First-principles data

r²SCAN+rVV10 predicts that YAgCl4 (P2/m) has an electrons per atom (filled shells, Ag 4d) of 9.9, a band centre from the valence band top (filled shells, Ag 4d) of -1.79 eV, an electrons per atom (filled shells, Y 4d) of 1.6, an electrons per atom (filled shells, Cl 3p) of 5.5 and a band centre from the valence band top (filled shells, Cl 3p) of -3.05 eV.

r2SCAN predicts that tetragonal Zr2Pd2Cu2InAl (P-4m2) has a volume of 16.5 Å³ per atom.

HSE12 predicts that tetragonal Zr4GaSi (I422) (under 6 GPa pressure) has a computed band gap of 0.00 eV.

HSE06 gives a nearest-neighbor Be_{Si}–O_{i} pair in 4H-silicon carbide (remark: Be_Si–O_i can rearrange into a lower defect; shallow levels aren't counted) a highest stable charge of 0 e and a lowest stable charge of -2 e.

r2SCAN predicts that monoclinic Ca3TaNb2N6 (C2/m) has an absorption of a small sphere in water (400 to 700 nm) of 15 μm²/μm³ and an absorption of a small sphere in water (700 to 1350 nm) of 19 μm²/μm³.

r2SCAN gives tetragonal Zr4CoZn (P4/mcc) a quadrupole coupling size (Co) of 22.4 MHz, a highest NQR line (Co) of 4.81 MHz, a field gradient Vzz (Zn) of 3.09 ×10²¹ V/m², a field gradient's asymmetry (Zn) of 0.00, a quadrupole coupling size (Zn) of 9.11 MHz and a highest NQR line (Zn) of 2.73 MHz.

r2SCAN gives tetragonal Pd6GaAs (P4/mmm) an elastic constant (C11) of 214 GPa, an elastic constant (C12) of 154 GPa, an elastic constant (C13) of 155 GPa, an elastic constant (C33) of 210 GPa, an elastic constant (C44) of 64.4 GPa and an elastic constant (C66) of 63.9 GPa.

r²SCAN with spin–orbit coupling predicts that KCrVCl6 (P-31c) has an orbital moments (spins along c, V) of -0.025 μB and an orbital moments (spins along [1 −1 0], V) of -0.025 μB.

r²SCAN+rVV10 gives V_{N} (q = 0) in tetragonal MnGeON (P4/nmm) (N-rich limit) (remark: Another defect let the crystal relax to a form that is 36 meV per atom lower, so the crystal is unstable at 0 K, and these numbers are for the undistorted form) a unrelaxed formation energy of 2.21 eV and a change of net moment of 0.0 μB.

PBEsol predicts that trigonal Cd2SnS2Se (P3m1) has a volume of 21.8 Å³ per atom.

optB86b-vdW gives monoclinic La2YLuO6 (P21/c) a computed smallest direct gap of 4.250 eV.

HSE06 predicts that CuGaTe2(110) covered by InAs(110) (remark: this method missed its lab check) has a conduction offset (film less substrate) of -1.19 eV.